Crystal, Symmetry, Case, Method, Result, experiment
YFe2SiC, "Cmcm, no. 63", -, DFT (r2SCAN), ρ 5.89 g/cm3; signed distance to the hull of all other phases (positive above) -16 meV atom⁻¹; E_coh per atom 5.59 eV/atom; D(EF) 0.35 per eV per atom, -
rubidium zirconium selenide (RbZrSe2), "R-3m, no. 166", -, r²SCAN+rVV10, ρ 5.26 g/cm3; signed distance to the hull of all other phases (positive above) 28 meV atom⁻¹; E_coh per atom 4.61 eV/atom; D(EF) 0.46 per eV per atom, -
MnBeSi, Imm2, no spin, DFT (r2SCAN), ρ 5.11 g/cm3; E_coh per atom 3.95 eV/atom; D(EF) 0.84 per eV per atom, -
K2BaMnV2O8, P-3m1, -, r²SCAN+U, ρ 4.00 g/cm3; signed distance to the hull of all other phases (positive above) -38 meV atom⁻¹, -
TaNiB2, Pnma, -, DFT (r2SCAN), ρ 11.46 g/cm3; signed distance to the hull of all other phases (positive above) -49 meV atom⁻¹; E_coh per atom 6.92 eV/atom; D(EF) 0.21 per eV per atom, TaNiB2 (phase not stated): density = 10.1 g/cm³
Lu3O4Br, Cmcm, -, DFT (PBE), ρ 8.35 g/cm3; signed distance to the hull of all other phases (positive above) 2 meV atom⁻¹; E_coh per atom 6.56 eV/atom, -
Nd2Ta2O7Cl2, "C2/m, no. 12", -, hybrid DFT (HSE06), ρ 7.24 g/cm3; signed distance to the hull of all other phases (positive above) -8 meV atom⁻¹, -
potassium copper sulfide (KCu4S3), "P4/mmm, no. 123", -, DFT (r2SCAN), ρ 4.68 g/cm3; signed distance to the hull of all other phases (positive above) 3 meV atom⁻¹; E_coh per atom 3.68 eV/atom; D(EF) 0.42 per eV per atom, "density = 4.565 g/cm³ (tetragonal, X-ray density)"